Computed values

Lu₂Si₂O₇ in #14, at 600 kelvin by r2SCAN meta-GGA => upper cut-off frequency enclosing 50% of the integrated spectral thermal conductivity κ(ω) 52 cm^-1, upper cut-off frequency enclosing 90% of the integrated spectral thermal conductivity κ(ω) 199 cm^-1
SrCaO2 in P4/mmm, at 300 K by r2SCAN meta-GGA => lattice thermal conductivity (kL) 6.8 W/m·K, isotopically pure lattice thermal conductivity 6.8 W/m·K, lattice thermal conductivity at a grain size of 100 nm 4.3 W/m·K, lattice thermal diffusivity 2.9 mm²/s, CV/V 2.33 MJ/(m³ K), mode-heat-capacity-weighted average anharmonic linewidth as a percentage of frequency 6.2
Fm-3m PrN(100) on I-42d CuAlS2(101) by r²SCAN+rVV10 with HSE06 band edges (remark: 4f levels left out) => hole barrier from PrN into CuAlS₂ 1.80 eV, electron barrier from CuAlS₂ into PrN -0.917 eV
Cr₂Ru₂N in #166 by r2SCAN meta-GGA => resistivity × MFP, worst axis 41.6 ×10⁻¹⁶ Ω m²
MgInAlSe₄ in #82 by r²SCAN+rVV10 => mh* (ab plane) 2.3 m_e, mh* (∥ c) 2.5 m_e
LaOS in #64, holes by HSE06 with spin–orbit coupling => Seebeck coefficient S at T = 900 K and doping concentration 1e+18 cm⁻³ 649 uV/K, Seebeck coefficient S at T = 900 K and doping concentration 1e+19 cm⁻³ 450 uV/K, Seebeck coefficient S at T = 900 K and doping concentration 1e+20 cm⁻³ 252 uV/K, Seebeck coefficient S at T = 900 K and doping concentration 1e+21 cm⁻³ 69 uV/K
CaZn₂In in #123 by HSE06 hybrid DFT => bulk elastic modulus 41 GPa
PtAu₂Sn₆ in #162 by r2SCAN meta-GGA => ε1 at 633 nm -12, imaginary part of the dielectric constant at a wavelength of 633 nm 28
AsSBr in #14 by r²SCAN+rVV10 => Vzz(As) -18.1 ×10²¹ V/m², ηQ(As) 0.58, magnitude of e²qQ/h at the As site 136 MHz, maximum arsenic nuclear quadrupole resonance (NQR) frequency 71.7 MHz, Vzz(S) -16.2 ×10²¹ V/m², ηQ(S) 0.66
AgInTeSe in #9, Mg on the In site, Δμ at the growth limit of lowest defect ΔHf by r²SCAN+rVV10 with HSE06 band edges => ΔEf(q = 0) with the Fermi energy at the VBM 1.21 eV, ΔEf(q = -1) with the Fermi energy at the VBM 1.26 eV
SrNiH₃ in #221 by r2SCAN meta-GGA => lowest plasma energy Ep over electric-field directions 4.90 eV, principal plasma energy ratio ħω_p,mid/ħω_p,max 1, solar-weighted absorptance of a planar surface 44 %, visible light transmission (VLT) at 200 nm film thickness 6 %, −ε′/ε″ (555 nm) 0.00, reflectivity R(λ = 555 nm) 14 %
orthorhombic Ta₃I₇(110)/monoclinic As₂Te₃(100) interface by r²SCAN+rVV10 => work of separation 0.18 J/m^2, shortest interatomic distance across the interface 3.43 Å, interface dipole potential -0.14 eV
C₁₆H₁₂N₃O₄Re in #2 by r²SCAN+rVV10 => energy separation between the two highest valence bands 0.00 eV
ScTiGe4 in Amm2, (010) surface, 9.3 Å film by HSE06 hybrid DFT => vacuum work function 4.2 eV
Cs₂NiP₂ in #63 by r²SCAN+rVV10 => energy separation between the two highest valence bands 0.45 eV
Re₂P in #62 by PBE0 => effective isotropic shear modulus μ 220 GPa, tensile modulus (isotropic) 543 GPa, isotropic Poisson ratio ν 0.235, elastic modulus C11 746 GPa, elastic modulus C12 212 GPa, elastic modulus C13 217 GPa
hexagonal WN(0001)/hexagonal CdSe(101̄0) interface by r²SCAN+rVV10 (remark: this method failed a lab check: work of separation) => work of separation 1.97 J/m^2
CaAgScSe3 in P21/m by r2SCAN meta-GGA => Vzz(Sc) 0.81 ×10²¹ V/m², ηQ(Sc) 0.56, magnitude of e²qQ/h at the Sc site 4.31 MHz, maximum scandium nuclear quadrupole resonance (NQR) frequency 0.894 MHz
La2Pt4Ga3As in P-4m2 by r2SCAN meta-GGA => La 5d electron count per atom (filled states) 2.0, mean energy of the filled lanthanum 5d states measured from the Fermi level -2.96 eV, La 4f electron count per atom (filled states) 0.2, mean energy of the filled lanthanum 4f states measured from the Fermi level -2.16 eV, Pt 5d electron count per atom (filled states) 8.9, mean energy of the filled platinum 5d states measured from the Fermi level -3.70 eV
Sc₄IrPd₂Ag in #166 by r2SCAN meta-GGA => 3d-projected local density of states at the Fermi level per eV per scandium atom 0.54, 5d-projected local density of states at the Fermi level per eV per iridium atom 0.22, 4d-projected local density of states at the Fermi level per eV per palladium atom 0.20, 4d-projected local density of states at the Fermi level per eV per silver atom 0.053
Cu₃N in #221 by r2SCAN meta-GGA => root-mean-square displacement of Cu along one axis at 298 K 0.106 Å, root-mean-square displacement of N along one axis at 298 K 0.080 Å
Nb₂AlC in #166, (0001) biaxial strain, ε∥ = +3%, ε⊥ = 0 by DFT (PBEsol) => DOS within ~0.2 eV of EF 0.522 states/eV per atom, average electron speed at the Fermi level 4.250 10⁵ m/s, ΔE vs. the undeformed cell 32.02 meV per atom, mean in-plane stress (negative in compression) 10.97 GPa
cubic LaTiO3 in Pm-3m, (310) surface, ending in half a plane of O over LaTiO by r2SCAN meta-GGA => vacuum work function 2.4 eV
Ag₂MgSiTe₄ in #121, (1 0 1) facet, half a layer of Mg termination above Te by r²SCAN+rVV10 => γ_surf 0.4 J/m^2